Simulation summary

Sc2RuGaC in P4/mmm, #123 | r2SCAN | field gradient Vzz (C): -2.26 ×10²¹ V/m² | field gradient's asymmetry (C): 0.00
ScMn2Si2 in I4/mmm, #139 | r2SCAN | field gradient Vzz (Sc): -1.81 ×10²¹ V/m² | field gradient's asymmetry (Sc): 0.00 | quadrupole coupling size (Sc): 9.61 MHz | highest NQR line (Sc): 2.06 MHz | field gradient Vzz (Mn): 2.27 ×10²¹ V/m² | field gradient's asymmetry (Mn): 0.00
Ba2AgAl4Si3 in P-4m2 | r2SCAN | field gradient Vzz (Ba): -3.44 ×10²¹ V/m² | field gradient's asymmetry (Ba): 0.54 | quadrupole coupling size (Ba): 19.6 MHz | highest NQR line (Ba): 10.3 MHz | field gradient Vzz (Ag): -10.0 ×10²¹ V/m² | field gradient's asymmetry (Ag): 0.00
Rb3Li2AgF9 in P-3m1, #164 | r2SCAN | field gradient Vzz (Li): 0.24 ×10²¹ V/m² | field gradient's asymmetry (Li): 0.00 | quadrupole coupling size (Li): 0.228 MHz | highest NQR line (Li): 0.114 MHz | field gradient Vzz (Ag): -0.07 ×10²¹ V/m² | field gradient's asymmetry (Ag): 0.00
Cs2ZrBr4Cl2 in C2/m, #12 | r2SCAN+rVV10 | field gradient Vzz (Cl): 5.40 ×10²¹ V/m² | field gradient's asymmetry (Cl): 0.26 | quadrupole coupling size (Cl): 10.7 MHz | highest NQR line (Cl): 5.40 MHz
gamma-Ni2SiO4 | r2SCAN+U | field gradient Vzz (Ni): 0.093 ×10²¹ V/m² | field gradient's asymmetry (Ni): 0.16 | quadrupole coupling size (Ni): 0.365 MHz | highest NQR line (Ni): 0.183 MHz | field gradient Vzz (Si): 0.02 ×10²¹ V/m² | field gradient's asymmetry (Si): 0.00
Ra5SrS6 in C2/m, #12 | r2SCAN+rVV10 | field gradient Vzz (Sr): -0.23 ×10²¹ V/m² | field gradient's asymmetry (Sr): 0.68 | quadrupole coupling size (Sr): 1.69 MHz | highest NQR line (Sr): 0.272 MHz
CaMgBi3 in Pbcm, #57 | r2SCAN+rVV10 | field gradient Vzz (Ca): 0.65 ×10²¹ V/m² | field gradient's asymmetry (Ca): 0.12 | quadrupole coupling size (Ca): 0.642 MHz | highest NQR line (Ca): 0.137 MHz | field gradient Vzz (Mg): 1.01 ×10²¹ V/m² | field gradient's asymmetry (Mg): 0.23
CrNi5Pd2 in I4/mmm | r2SCAN | field gradient Vzz (Cr): 2.03 ×10²¹ V/m² | field gradient's asymmetry (Cr): 0.00 | quadrupole coupling size (Cr): 7.37 MHz | highest NQR line (Cr): 3.68 MHz | field gradient Vzz (Pd): 0.56 ×10²¹ V/m² | field gradient's asymmetry (Pd): 0.00
Ba3Fe2PtO9 in P-3m1, #164 | r2SCAN+U | field gradient Vzz (Fe): 2.04 ×10²¹ V/m² | field gradient's asymmetry (Fe): 0.00
Pd3PtIn in P-1, #2 | r2SCAN | field gradient Vzz (In): -1.07 ×10²¹ V/m² | field gradient's asymmetry (In): 0.08 | quadrupole coupling size (In): 19.9 MHz | highest NQR line (In): 3.32 MHz
Nb2Ni2In in P4/mbm, #127 | r2SCAN | field gradient Vzz (Nb): 9.39 ×10²¹ V/m² | field gradient's asymmetry (Nb): 0.15 | quadrupole coupling size (Nb): 72.7 MHz | highest NQR line (Nb): 12.1 MHz | field gradient Vzz (Ni): -3.07 ×10²¹ V/m² | field gradient's asymmetry (Ni): 0.11
Ba2MgIn3 in Fmmm, #69 | r2SCAN | field gradient Vzz (Mg): 2.62 ×10²¹ V/m² | field gradient's asymmetry (Mg): 0.09 | quadrupole coupling size (Mg): 12.6 MHz | highest NQR line (Mg): 3.78 MHz
Sr2RhAu3Ge4 in P-4m2 | r2SCAN | field gradient Vzz (Sr): 1.12 ×10²¹ V/m² | field gradient's asymmetry (Sr): 0.57 | quadrupole coupling size (Sr): 8.29 MHz | highest NQR line (Sr): 1.35 MHz | field gradient Vzz (Rh): 1.56 ×10²¹ V/m² | field gradient's asymmetry (Rh): 0.00
Zr2AlN in R-3m, #166 | r2SCAN | field gradient Vzz (Zr): 2.83 ×10²¹ V/m² | field gradient's asymmetry (Zr): 0.00 | quadrupole coupling size (Zr): 12.0 MHz | highest NQR line (Zr): 3.61 MHz | field gradient Vzz (Al): -5.48 ×10²¹ V/m² | field gradient's asymmetry (Al): 0.00
BaMgAu2 in R-3m, #166 | r2SCAN | field gradient Vzz (Ba): -8.35 ×10²¹ V/m² | field gradient's asymmetry (Ba): 0.00 | quadrupole coupling size (Ba): 47.6 MHz | highest NQR line (Ba): 23.8 MHz | field gradient Vzz (Mg): 2.54 ×10²¹ V/m² | field gradient's asymmetry (Mg): 0.00
SnBr4 in P21/c, #14 | r2SCAN+rVV10 | field gradient Vzz (Sn): -0.61 ×10²¹ V/m² | field gradient's asymmetry (Sn): 0.85
Ba6PtAgAu2 in R3, #146 | r2SCAN | field gradient Vzz (Ag): -0.44 ×10²¹ V/m² | field gradient's asymmetry (Ag): 0.00
TaSn in P213, #198 | r2SCAN | field gradient Vzz (Ta): 0.86 ×10²¹ V/m² | field gradient's asymmetry (Ta): 0.00 | quadrupole coupling size (Ta): 66.2 MHz | highest NQR line (Ta): 14.2 MHz | field gradient Vzz (Sn): -11.9 ×10²¹ V/m² | field gradient's asymmetry (Sn): 0.00
CuCo4GaSe8 in F-43m, #216 | r2SCAN | field gradient Vzz (Cu): 0.00 ×10²¹ V/m² | field gradient Vzz (Co): -2.84 ×10²¹ V/m² | field gradient's asymmetry (Co): 0.00 | quadrupole coupling size (Co): 28.8 MHz | highest NQR line (Co): 6.18 MHz | field gradient Vzz (Ga): 0.00 ×10²¹ V/m²
Cr3FeP4 in Pm, #6 | r2SCAN | field gradient Vzz (Fe): 1.84 ×10²¹ V/m² | field gradient's asymmetry (Fe): 0.35
C22H24N2O18 in P-1, #2 | r2SCAN+rVV10 | field gradient Vzz (N): 2.87 ×10²¹ V/m² | field gradient's asymmetry (N): 0.26 | quadrupole coupling size (N): 1.42 MHz | highest NQR line (N): 1.16 MHz
CaFeO2Cl in C2/m, #12 | r2SCAN+U | field gradient Vzz (Ca): 2.64 ×10²¹ V/m² | field gradient's asymmetry (Ca): 0.34 | quadrupole coupling size (Ca): 2.61 MHz | highest NQR line (Ca): 0.553 MHz | field gradient Vzz (Fe): 4.94 ×10²¹ V/m² | field gradient's asymmetry (Fe): 0.81
Nb2GeC MAX phase | r2SCAN | field gradient Vzz (Nb): 0.02 ×10²¹ V/m² | field gradient Vzz (Ge): -13.2 ×10²¹ V/m² | field gradient's asymmetry (Ge): 0.00 | quadrupole coupling size (Ge): 62.7 MHz | highest NQR line (Ge): 10.4 MHz | field gradient Vzz (C): -0.03 ×10²¹ V/m²
ordered Ba0.8Sr0.2Ag in P4/mmm, #123 | r2SCAN | field gradient Vzz (Sr): 3.54 ×10²¹ V/m² | field gradient's asymmetry (Sr): 0.00 | quadrupole coupling size (Sr): 26.1 MHz | highest NQR line (Sr): 4.35 MHz
BiZrSi2O8 in I-4m2, #119 | r2SCAN | field gradient Vzz (Bi): 3.43 ×10²¹ V/m² | field gradient's asymmetry (Bi): 0.00 | quadrupole coupling size (Bi): 35.0 MHz | highest NQR line (Bi): 5.83 MHz | field gradient Vzz (Zr): 0.16 ×10²¹ V/m² | field gradient's asymmetry (Zr): 0.00
V5Cr4Ni in P4/mmm | r2SCAN | field gradient Vzz (Ni): -1.53 ×10²¹ V/m² | field gradient's asymmetry (Ni): 0.00 | quadrupole coupling size (Ni): 6.01 MHz | highest NQR line (Ni): 3.00 MHz
MgHf2Pt9 in P4/mmm, #123 | r2SCAN | field gradient Vzz (Mg): 0.15 ×10²¹ V/m² | field gradient's asymmetry (Mg): 0.00 | quadrupole coupling size (Mg): 0.730 MHz | highest NQR line (Mg): 0.219 MHz | field gradient's asymmetry (Hf): 0.00
W2RuIr in Pmma, #51 | r2SCAN | field gradient Vzz (Ru): -0.50 ×10²¹ V/m² | quadrupole coupling size (Ru): 5.54 MHz | highest NQR line (Ru): 1.59 MHz
K2Ag2GeSe4 in Fddd, #70 | r2SCAN+rVV10 | field gradient Vzz (K): -1.70 ×10²¹ V/m² | field gradient's asymmetry (K): 0.44 | quadrupole coupling size (K): 2.47 MHz | highest NQR line (K): 1.28 MHz | field gradient Vzz (Ag): -18.3 ×10²¹ V/m² | field gradient's asymmetry (Ag): 0.30
La3CO2 in P-3m1 | r2SCAN | field gradient Vzz (C): 0.67 ×10²¹ V/m² | field gradient's asymmetry (C): 0.00 | field gradient Vzz (O): -0.08 ×10²¹ V/m² | field gradient's asymmetry (O): 0.00 | quadrupole coupling size (O): 0.051 MHz | highest NQR line (O): 0.015 MHz
Sr2VS4 in P21/m, #11 | r2SCAN+rVV10 | field gradient Vzz (V): 7.40 ×10²¹ V/m² | field gradient's asymmetry (V): 0.34 | quadrupole coupling size (V): 9.30 MHz | highest NQR line (V): 1.97 MHz